Fm-3m Rb2S(111) on P63/mmc MoTe2(0001), fit 2
functional: r²SCAN+rVV10
work of separation: 0.219 J/m²
shortest distance across: 3.63 Å
interface dipole: -1.42 eV

cubic Ni7Rh (Fm-3m)
functional: r2SCAN meta-GGA
states at the Fermi level per eV per atom of its element (Ni 3d): 1.14
states at the Fermi level per eV per atom of its element (Rh 4d): 0.93

Sr2AgIn3 (Cm)
functional: r2SCAN meta-GGA
volume: 28.7 Å³ per atom

tetragonal Ru2HfAl (P4/mmm)
functional: r2SCAN meta-GGA
interband ε2 (3 eV): 20
interband ε2 (5 eV): 11

trigonal InAl5AsSb5 (P3m1)
functional: r2SCAN meta-GGA
volume: 29.3 Å³ per atom

Y3Fe2Ni4 (C2/m)
functional: r2SCAN meta-GGA
volume: 17.4 Å³ per atom

rhombohedral Ba2NiTeO6 (R-3m)
functional: r²SCAN+U
remark: has imaginary modes
most imaginary phonon frequency: -22 cm-1
highest phonon frequency: 750 cm-1
highest longitudinal phonon frequency at gamma: 746 cm-1

monoclinic La2CuSbS6 (P21/c)
functional: r2SCAN meta-GGA
electrons per atom (filled shells, La 5d): 1.7
electrons per atom (filled shells, La 4f): 0.2
band centre from the Fermi level (filled shells, La 4f): -2.01 eV
electrons per atom (filled shells, Cu 3d): 9.6
band centre from the Fermi level (filled shells, Cu 3d): -2.05 eV
electrons per atom (filled shells, Sb 5s): 1.5

hexagonal Na6BeS4 (P63mc), T = 300 K
functional: r2SCAN meta-GGA
cubic forces at classical thermal displacements percent of harmonic: 25
four phonon percent of heat carrying phonons scattering: 9
tunnelling percent of conductivity: 18

BiRuO4 (Pna21)
functional: r²SCAN+rVV10
largest atomic moment: 1.34 μB
magnetisation: 0.00 T
lead of parallel spins over the best other order: -181 meV per magnetic atom

hexagonal La5FePb3 (P63/mcm)
functional: r2SCAN meta-GGA
states at Fermi level with spin-orbit coupling: 0.48 per eV per atom

triclinic C3H9Li2NO7S (P-1), free carriers (electrons)
functional: r²SCAN + spin-orbit coupling
remark: The electrons are so heavy that they may hop rather than move in bands, which the calculation assumes
Seebeck coefficient at 300 K (doping 1e+18 per cm³): -708 μV/K
Seebeck coefficient at 300 K (doping 1e+19 per cm³): -510 μV/K
Seebeck coefficient at 300 K (doping 1e+20 per cm³): -310 μV/K
Seebeck coefficient at 300 K (doping 1e+21 per cm³): -101 μV/K

TbPtGe (Pnma)
functional: r2SCAN meta-GGA
elastic constant (C44): 75.7 GPa
elastic constant (C55): 63.9 GPa
elastic constant (C66): 47.8 GPa

hexagonal ordered Zr0.25Ti0.75 (P63/mmc)
functional: r2SCAN meta-GGA
bulk modulus: 109 GPa

rhombohedral Fe3Ge2(10-11) slab (R-3m), outermost layer FeGe, subsurface Ge
functional: r2SCAN meta-GGA
surface energy: 1.41 J/m²

C12H12BiBr3N2 (P-1)
functional: r²SCAN+rVV10 shifted to the HSE06 gap
refractive index at long wavelengths: 1.90
electronic permittivity: 3.62
refractive index at 589 nm: 1.97
birefringence at long wavelengths: 0.206
birefringence at 589 nm: 0.225
Abbe number: 19

monoclinic HfZrS3Se (C2/m), 2D sheet, 1 monolayer
functional: WC
theoretical band gap: 0.78 eV

Pm-3m YPt3(111) on P-3m1 Sc2C(0001)
functional: r²SCAN+rVV10
work of separation: 3.76 J/m²
shortest distance across: 2.73 Å
contact potential: 0.15 eV

tetragonal La3Cu(110) slab (P4/mmm), 10.3 Å thick layer
functional: r2SCAN meta-GGA
mean distance to the nearest neighbour: 3.048 Å
distance between the film's outermost nuclei: 7.912 Å
shortest distance between two atoms: 2.927 Å

chalcopyrite CuInS2 (I-42d), on the r2SCAN structure
functional: mTASK
theoretical least direct gap: 1.10 eV
expt.: band gap = 1.55 eV (bulk)

tetragonal Ca2NiAu3Ga4 (P-4m2)
functional: r2SCAN meta-GGA
nearest neighbours (Au–Ga): 2.49 Å
nearest neighbours (Ni–Ga): 2.49 Å
nearest neighbours (Ca–Au): 3.22 Å

orthorhombic CaGa2S2Se2 (Cccm)
functional: DFT (PBEsol)
lowest optical phonon at the zone centre (negative if imaginary): 54.32 cm⁻¹
mean electronic relative permittivity: 6.741
long-wavelength refractive index (mean over directions): 2.596

α-Sr2VO4, under biaxial strain of +2.4% in the (100) plane
functional: MACE-MPA-0 (machine-learned potential)
energy relative to the unstrained cell: 8.618 meV/atom
mean in-plane stress, positive in tension: 4.157 GPa

trigonal Zr4CNS2 (P-3m1)
functional: r2SCAN meta-GGA
formation energy: -1.69 eV per atom